DFT results

AgNCO [P21/m] by DD-PBE0 -> computed bandgap energy 5.41 eV
Sc2Pd4GaAl [P4/mmm] by DFT-r2SCAN -> occupation n_3d per Sc atom 1.7, normalized first moment of the occupied Sc 3d projected density of states about EF -2.79 eV, occupation n_4d per Pd atom 9.3, normalized first moment of the occupied Pd 4d projected density of states about EF -3.64 eV, occupation n_4s per Ga atom 1.2, normalized first moment of the occupied Ga 4s projected density of states about EF -6.85 eV
Ce3ThO8 [Pm-3m] by DFT-r2SCAN -> incompressibility 192 GPa
LaZnSn [P63/mmc], electrons by r²SCAN with spin–orbit coupling (remark: The undoped crystal's own electrons and holes change the coefficient by 10 μV/K or more up to 10²¹ per cm³ at 300 K, up to 10²¹ at 600 K and up to 10²¹ at 900 K, and the second set's often at heavier doping and lower temperature too. Those values hang on the overlap, and on giving electrons and holes the same relaxation time. r2SCAN can close a real gap. HSE06 gives these bands no gap) -> Seebeck coefficient S at T = 300 K and doping concentration 1e+18 cm⁻³ -23 μV K⁻¹, Seebeck coefficient S at T = 300 K and doping concentration 1e+19 cm⁻³ -23 μV K⁻¹, Seebeck coefficient S at T = 300 K and doping concentration 1e+20 cm⁻³ -23 μV K⁻¹